{"compound": "TaGa3", "space_group": "I4/mmm", "method": "PET-MAD-S 1.6 (machine-learned potential)", "unit cell volume (8 atoms) [Å³]": 123.6}
{"compound": "ThPt4Ge12", "space_group": "Im-3", "method": "r2SCAN meta-GGA", "unit cell volume [Å³]": 642.3, "number of atoms in the cell": 34, "volume per atom [Å³]": 18.89}
{"compound": "vacancy-ordered double perovskite Rb2TiCl6", "space_group": "Fm-3m", "method": "BLYP", "unit cell volume [Å³]": 1146, "number of formula units Z": 4}
{"compound": "O3Sb2", "space_group": "P21/c, monoclinic", "method": "PBE+D3(BJ)", "unit cell volume (20 atoms) [Å³]": 345.6}
{"compound": "HgSTe2Zn2", "space_group": "P3m1, trigonal", "method": "RPBE", "unit cell volume [Å³]": 179.5, "number of formula units Z": 1}
{"compound": "YScIn4N6", "space_group": "C2/m", "method": "DFT-LDA", "unit cell volume (Z = 2) [Å³]": 299.4}
{"compound": "Mo2WSe6", "space_group": "Cm", "method": "GFN1-xTB (tight binding)", "remark": "doubtful: it relaxed to a cell whose proportions differ from the given one's by over 8%", "unit cell volume (18 atoms) [Å³]": 350.2, "volume per atom [Å³]": 19.46}
{"compound": "InP3O9", "space_group": "Cc", "method": "r2SCAN+rVV10", "unit cell volume (52 atoms) [Å³]": 673.9, "volume per atom [Å³]": 12.96}
{"compound": "Al4Ni2Sc5", "space_group": "Pbam, orthorhombic", "method": "r2SCAN meta-GGA", "unit cell volume (Z = 2) [Å³]": 390.9, "volume per atom [Å³]": 17.77}
{"compound": "Al4Co5Pb", "space_group": "P4/mmm, tetragonal", "method": "r2SCAN meta-GGA", "unit cell volume [Å³]": 124.0, "number of atoms in the cell": 10, "volume per atom [Å³]": 12.40}
{"compound": "C2TaV", "space_group": "P-6, hexagonal", "method": "PET-OMat-S (machine-learned potential)", "unit cell volume [Å³]": 132.3, "number of formula units Z": 3}
{"compound": "Se4TiZr", "space_group": "P2/m, monoclinic", "method": "HSE06+D3(BJ)", "unit cell volume [Å³]": 132.1, "number of formula units Z": 1}
{"compound": "SnPbGe2", "space_group": "Pmc21", "method": "SevenNet-0 (machine-learned potential)", "unit cell volume (Z = 2) [Å³]": 255.8, "volume per atom [Å³]": 31.97}
{"compound": "rock-salt ScN", "space_group": "Fm-3m", "method": "r2SCAN+D3(BJ)", "unit cell volume [Å³]": 89.94, "number of atoms in the cell": 8}
{"compound": "S3Sr4", "space_group": "R-3m, rhombohedral", "method": "r2SCAN meta-GGA", "unit cell volume (hexagonal axes) [Å³]": 664.6, "number of atoms in the cell": 21, "volume per atom [Å³]": 31.65}
{"compound": "AcOBr", "space_group": "P4/nmm", "method": "r2SCAN+D4", "unit cell volume (6 atoms) [Å³]": 137.7}
{"compound": "BrSSb", "space_group": "P21/m, monoclinic", "method": "r2SCAN+D4", "unit cell volume (6 atoms) [Å³]": 174.8}
{"compound": "B2CoNi", "space_group": "Pmc21, orthorhombic", "method": "r2SCAN+rVV10", "unit cell volume (Z = 2) [Å³]": 61.62}
{"compound": "hexagonal CdSe", "method": "r2SCAN meta-GGA", "unit cell volume [Å³]": 115.0, "number of formula units Z": 2}
{"compound": "AsIr2S2Sb", "space_group": "P21, monoclinic", "method": "DFT (PBEsol)", "unit cell volume [Å³]": 205.7, "number of formula units Z": 2}
{"compound": "AsCuSn", "space_group": "P63mc, hexagonal", "method": "DFT-LDA", "unit cell volume (Z = 2) [Å³]": 127.3, "volume per atom [Å³]": 21.22}
{"compound": "BiHfZn", "space_group": "I4/mmm, tetragonal", "method": "PET-OMat-S (machine-learned potential)", "unit cell volume (12 atoms) [Å³]": 273.3}
{"compound": "PdSc3Sn2", "space_group": "P4/mmm, tetragonal", "method": "r2SCAN meta-GGA", "unit cell volume [Å³]": 126.6, "number of atoms in the cell": 6}
{"compound": "InLa3Mg2", "space_group": "P4/mmm, tetragonal", "method": "r2SCAN meta-GGA", "unit cell volume (Z = 1) [Å³]": 188.6}